rhombohedral Ce1 P8 Sr4 Th3 [R-3m]
functional: r²SCAN+rVV10
energy above hull: 1 meV/atom
cohesive energy: 5.32 eV/atom
density: 5.47 g/cm³
formation energy with spin-orbit coupling: -1.597 eV/atom

cubic As7 Bi1 Ga8 [F-43m]
functional: r²SCAN
mean linear thermal expansion (100 K): 3.5 ppm/K
mean linear thermal expansion (200 K): 6.3 ppm/K
mean linear thermal expansion (300 K): 7.1 ppm/K
mean linear thermal expansion (400 K): 7.4 ppm/K
mean linear thermal expansion (500 K): 7.6 ppm/K
mean linear thermal expansion (700 K): 7.7 ppm/K

SrZrF6 [Fm-3m]
functional: HSE06
theoretical band gap: 9.34 eV

Ga4NP2Sb [P-4m2]
functional: r²SCAN
remark: without LO-TO splitting
highest zone-center phonon frequency: 439 cm⁻¹

alpha-Bi2Mo3O12
functional: HSE06
electronic permittivity: 4.75
refractive index: 2.18
birefringence: 0.130
reflectance below the gap: 0.137
electronic polarisability: 31.8 Å³ per formula unit

monoclinic Bi1 La1 O4 [C2/c], O vacancy defect (VO), Wyckoff position 8f (0.16, 0.29, 0.66), chemical potentials set by the host's decomposition products
functional: r²SCAN with HSE06 band edges
remark: further charges may be stable
formation energy with Fermi level at valence band top (charge +2): -1.75 eV
formation energy with Fermi level at valence band top (charge +1): -0.47 eV
formation energy with Fermi level at valence band top (charge 0): 0.92 eV

trigonal As2 Mg2 Sr1 [P-3m1]
functional: r²SCAN+SOC
undoped conductivity over relaxation time (900 K): 0.00048 ×10¹⁸ per Ω m s

rhombohedral Ag2 Cl6 Sn1 [R-3]
functional: PET-MAD-S 1.6+D3(BJ) (machine-learned potential)
elastic constant C44: 7.81 GPa
Poisson's ratio (Hill average): 0.297
longitudinal speed of sound in a polycrystal: 2.793 km/s
transverse speed of sound in a polycrystal: 1.502 km/s
elastic Debye temperature: 172.4 K

monoclinic Ba3 F2 N2 Sr1 [Cm]
functional: r²SCAN
hole mass (at 3° from the normal to the ab plane): 5.9 m_e
hole mass (along b): 8.1 m_e
hole mass (at 3° from a): 38 m_e

amorphous Nb0.37Al0.35La0.28O1.87
functional: r²SCAN+rVV10
remark: a learned potential made the glass; this method failed its lab check; its conductivities tend to be low
Allen-Feldman thermal conductivity at 300 K: 0.798 W/(m K)
thermal diffusivity at 300 K: 0.353 mm²/s

Ba2Ca2P2O [I4/mmm]
functional: r²SCAN+SOC
remark: The undoped crystal's own electrons and holes change the coefficient by 10 μV/K or more up to 10¹⁸ per cm³ at 900 K, and the second set's often at heavier doping and lower temperature too. Those values hang on the gap, and on giving electrons and holes the same relaxation time. r2SCAN usually makes a gap too narrow. HSE06 gives these bands a gap of 1.09 eV
undoped Seebeck coefficient (a, 600 K): -146 μV/K
undoped Seebeck coefficient (a, 900 K): -147 μV/K
undoped Seebeck coefficient (c, 600 K): -136 μV/K

orthorhombic I2 O7 Ti1 [Cmc2_1]
functional: HSE06
theoretical band gap: 3.85 eV

CaSb2P [P4mm]
functional: r²SCAN+rVV10
mean Bader charge (Ca): 1.45 e
mean Bader charge (Sb): -0.08 e
mean Bader charge (P): -1.29 e

Bi(0001)/Ru5Si3(110)
functional: r²SCAN+rVV10
work of separation: 2.05 J/m²
shortest distance across: 2.69 Å
contact potential: -0.585 eV

rhombohedral Au5 Mn1 Y3 [R-3]
functional: r²SCAN+SOC
orbital moments (spins along c, Mn): -0.010 μB
orbital moments (spins along a, Mn): -0.015 μB

monoclinic O6 S1 Yb2 [C2/c]
functional: r²SCAN
distance to the next valence band of its spin: 0.00 eV
distance to the valence top of the other spin: 0.44 eV

tetragonal Ca1 Ga4 La3 [P4/mmm]
functional: r²SCAN
quadrupole coupling size (Ga): 5.12 MHz
highest NQR line (Ga): 2.63 MHz

Sr5OS4 [I4], holes
functional: r²SCAN+SOC
highest power factor over relaxation time (300 K): 13 ×10¹⁰ W/(m K² s)
highest power factor over relaxation time (600 K): 37 ×10¹⁰ W/(m K² s)
highest power factor over relaxation time (900 K): 55 ×10¹⁰ W/(m K² s)

tetragonal Ba1 Pb6 Sn2 [P4/mmm]
functional: r²SCAN
shear modulus: 9 GPa
Young's modulus: 26 GPa

TlMgInCl6 [P-31c]
functional: r²SCAN+rVV10
distance to the next valence band: 0.54 eV

orthorhombic Ca4 N2 Pd1 [Cmcm], Ca vacancy defect (VCa), on the 8f position with (x, y, z) = (0, 0.26, 0.6)
functional: r²SCAN with HSE06 band edges
remark: further charges may be stable
zero phonon line (electron capture at charge +1): 0.47 eV
relaxation energy (electron capture at charge +1): 0.59 eV
mean phonon energy (electron capture at charge +1): 19 meV
lower bound on the Huang Rhys factor (electron capture at charge +1): 30.3
classical barrier to nonradiative capture (electron capture at charge +1): 0.01 eV

LiMnSc4S8 [Cm]
functional: r²SCAN
net magnetic moment: 0.29 μB per atom

tetragonal Fe1 Hf1 Ni1 Si2 [I-4m2]
functional: MACE-MPA-0 (machine-learned potential)
formation energy: -0.68 eV per atom

triclinic C34H24N6O10Zn2 [P-1]
functional: r²SCAN+rVV10
energy above hull: 199 meV/atom
cohesive energy: 5.29 eV/atom
density: 1.79 g/cm³

Sc4CoNi3 [P4/mmm]
functional: r²SCAN
plasma frequency: 4.63 eV
rms Fermi velocity: 5.07 ×10⁵ m/s
resistivity times mean free path: 12.3 ×10⁻¹⁶ Ω m²
lowest plasma frequency: 2.01 eV
highest plasma frequency: 5.48 eV
resistivity times mean free path along best axis: 8.93 ×10⁻¹⁶ Ω m²

Ag4PdF7 [P1]
functional: r²SCAN
elastic constant (C44): 14.1 GPa
elastic constant (C55): 10.2 GPa
elastic constant (C66): 12.8 GPa
elastic constant (C14): 2.3 GPa
elastic constant (C15): 2.3 GPa
elastic constant (C16): 4.7 GPa

trigonal C1 Cr1 Ga1 Ta1 [P-3m1]
functional: r²SCAN
colour CIELAB (L*): 77
colour CIELAB (a*): -1
colour CIELAB (b*): 1
colour CIELAB (C*): 2

ErPtZn [Pnma]
functional: r²SCAN
resistivity times mean free path along worst axis: 33.8 ×10⁻¹⁶ Ω m²

tetragonal Cu1 Ga6 La1 [P4/mmm]
functional: r²SCAN
colour CIELAB (L*): 81
colour CIELAB (a*): -1
colour CIELAB (b*): -2
colour CIELAB (C*): 2

monoclinic Nb2 O15 P4 [P2_1], S on the O site (SO), 2a position (0.16, 0.21, 0.32), optimal growth conditions for forming this defect
functional: r²SCAN with HSE06 band edges
remark: further charges may be stable
formation energy with Fermi level in mid gap: 0.14 eV

CrFe2Rh [I-4m2]
functional: r²SCAN
formation energy: -0.04 eV per atom

monoclinic Ac2 Cs3 Pr1 Te6 [C2/m]
functional: r²SCAN+rVV10
remark: 4f levels left out
energy above hull: 3 meV/atom
density: 5.50 g/cm³
formation energy with spin-orbit coupling: -1.726 eV/atom